1. Y6TeO12 (R-3, No. 148), at 300 K: r2SCAN κL 6.4 W/m·K, isotopically pure κph 6.4 W/m·K, lattice thermal conductivity at a crystallite size of 100 nm 4.1 W/m·K, lattice thermal diffusivity (D_lat) 2.7 mm²/s, constant-volume heat capacity 2.39 MJ/(m³ K), anharmonic linewidth/frequency (heat-capacity-weighted, %) 1.6